Task: estimate the hybrid DFT (HSE06) result for HfNF (Pmmn).
Answer: calculated energy gap 3.5 eV